Computed values

With DFT (r2SCAN), we obtain for Al6RhFe5 in Cmmm a volume of 12.7 Å³ per atom.

With r²SCAN and HSE06, we obtain for BaCuO2(O2) in P-1 an electronic permittivity of 4.09, an ionic permittivity of 5.03, a refractive index of 2.02, a birefringence of 0.587, a reflectance below the gap of 0.114 and an electronic polarisability of 10.9 Å³ per formula unit.

With hybrid DFT (HSE06), we obtain for the vacancy–vacancy complex (V_O–V_O) in zirconium silicate in I41/amd a metastable transition level above valence band (+4/+3) of 4.15 eV, a metastable transition level below conduction band (+4/+3) of 2.30 eV, a metastable transition level above valence band (+3/+2) of 2.69 eV, a metastable transition level below conduction band (+3/+2) of 3.76 eV, a metastable transition level above valence band (+2/+1) of 3.33 eV and a metastable transition level below conduction band (+2/+1) of 3.12 eV.

Calculations on a Tc (10-10) (P63/mmc)/Y2SiO5 (20-1) (C2/c) junction with r²SCAN+rVV10 yield a shortest distance across of 2.02 Å and an interface dipole of 1.60 eV.

Calculations on MgZr3 in Pmmn with DFT (r2SCAN) yield a permittivity at 633 nm (ε1) of -1.8 and a permittivity at 633 nm (ε2) of 24.

With DFT (r2SCAN), we obtain for Hf2NpCa3N6 in C2/m a states at Fermi level with spin-orbit coupling of 0.10 per eV per atom.

With r²SCAN + SOC, we obtain for C6H5Ag2ClO5S in P21/c a valence spin splitting of 0.00 meV, a valence spin splitting coefficient α of 0.00 eV Å, a conduction spin splitting of 0.00 meV and a conduction spin splitting coefficient α of 0.00 eV Å.

With DFT (r2SCAN), we obtain for SnBa4C3 in C2/m a magnetic moment of 0.00 μB per atom.